Simulation summary

formula; symmetry; system; method; remark; result
hexagonal BaFe4O7; P63/m, No. 176; (10-10) surface plane, BaFe2O4 termination above Fe4O6, from the bulk band edges; HSE06; -; surface ionization energy 6.16 eV
Ta4IrCd3; Pmmm; -; HSE06; -; calculated band gap 0.00 eV
tetragonal Zn2SnSiAs4; I-4, No. 82; antimony substituting for tin (Sb_{Sn}); r2SCAN with HSE06 band edges; -; "zero phonon line (hole capture at charge 0) 1.05 eV; relaxation energy (hole capture at charge 0) 0.17 eV; mean phonon energy (hole capture at charge 0) 26 meV; lower bound on the Huang Rhys factor (hole capture at charge 0) 6.6; classical barrier to nonradiative capture (hole capture at charge 0) 1.14 eV; emission peak if radiative (hole capture at charge 0) 0.88 eV"
tetragonal Mg2WCu3; P4/mmm, No. 123; -; r²SCAN; -; resistivity times mean free path, ρλ (along c) 11.90 10⁻¹⁶ Ω m²
Ba3SnS4; Pmm2; at 6 GPa; PBEsol+D3(BJ); -; calculated smallest direct gap 1.329 eV
orthorhombic La5Sn2Si; Pbam, No. 55; -; r²SCAN; -; "nearest neighbours (La–Si) 2.98 Å; nearest neighbours (La–Sn) 3.35 Å"
MgAgAlSe3; Cm; -3% uniaxial strain along [010], other dimensions held; r²SCAN; -; mean electron effective mass 0.19 electron masses
rhombohedral MgCdTe2; R3m, No. 160; interstitial hydrogen (H_{i}); r2SCAN+rVV10 with HSE06 band edges; -; "transition level above valence band (+1/-1) 1.07 eV; transition level below conduction band (+1/-1) 1.15 eV"
tetragonal LaPtSiN; P4/nmm, No. 129; -; HSE06; -; lowest optical phonon at the zone centre (negative if imaginary) 71.52 cm⁻¹
I-Cu2MoS4; I-42m, No. 121; T = 600 K; r2SCAN+rVV10; -; "lattice thermal conductivity 3.2 W/(m K); isotopically pure lattice thermal conductivity 3.3 W/(m K); lattice thermal conductivity in 100 nm grains 2.6 W/(m K); lattice thermal diffusivity 1.7 mm²/s; isochoric heat capacity 1.93 MJ/(m³ K); heat capacity weighted anharmonic linewidth percent of frequency 3.5"
tetragonal HfZrSi2O8; I-4, No. 82; (001) biaxial strain, ε = -2.4%; r²SCAN; -; "lowest optical phonon at the zone centre (negative if imaginary) 173.6 cm⁻¹; mean lattice thermal conductivity at 300 K 15.44 W/(m K); lattice thermal conductivity across the c axis at 300 K 18.40 W/(m K); lattice thermal conductivity along the c axis at 300 K 9.516 W/(m K); mean lattice thermal conductivity at 300 K with a single isotope of each element 15.62 W/(m K)"
tetragonal Ga2TeS2; I41md, No. 109; -; r2SCAN+rVV10; -; calculated band gap 2.43 eV
Y6Sb2PTe3; C2/m; -; r2SCAN+rVV10; -; "field gradient Vzz (Sb) 1.85 ×10²¹ V/m²; field gradient's asymmetry (Sb) 0.92; quadrupole coupling size (Sb) 24.3 MHz; highest NQR line (Sb) 6.51 MHz; field gradient Vzz (P) -1.20 ×10²¹ V/m²; field gradient's asymmetry (P) 0.02"
Na3Sr2SbO6; C2/m; -; r²SCAN; -; "energy above hull 15 meV/atom; cohesive energy 4.40 eV/atom; density 4.41 g/cm³; formation energy with spin-orbit coupling -2.198 eV/atom"
monoclinic SrYCuTe3; P21/m, No. 11; -; r2SCAN+rVV10 shifted to the HSE06 gap; -; "calculated onset above band gap 0.95 eV; onset of direct absorption at 10 per μm 2.75 eV; direct absorption at 589 nm 1.3 per μm; efficiency of an ideal solar cell 0.5 μm thick by direct absorption 13.4 %"
orthorhombic LiBaGe2; Pnma, No. 62; -; r2SCAN with spin–orbit coupling; The undoped crystal's own electrons and holes change the coefficient by 10 μV/K or more up to 10²¹ per cm³ at 300 K, up to 10²¹ at 600 K and up to 10²¹ at 900 K, and the second set's often at heavier doping and lower temperature too. Those values hang on the overlap, and on giving electrons and holes the same relaxation time. r2SCAN can close a real gap. HSE06 gives these bands no gap; "undoped Seebeck coefficient with scattering by density of states (300 K) 17 μV/K; undoped Seebeck coefficient with scattering by density of states (600 K) 20 μV/K; undoped Seebeck coefficient with scattering by density of states (900 K) 17 μV/K"